Simulation summary

Within r2SCAN, BaCuO₂ (Cmcm, #63) (remark: without LO-TO splitting) is found to have a highest zone-center phonon of 536 cm⁻¹. PtPd2Cd (P4/mmm) was studied in PBEsol (remark: without LO-TO splitting), where its highest zone-center phonon equals 207 cm⁻¹. AgAl2Se4 (P-42m) was studied in PBEsol (remark: without LO-TO splitting), where its highest zone-center phonon equals 390 cm⁻¹. Within PBEsol, Ti₂Ni (I4/mmm, #139) (+1.2% biaxial strain parallel to (001)) (remark: without LO-TO splitting) is found to have a highest zone-center phonon of 325 cm⁻¹.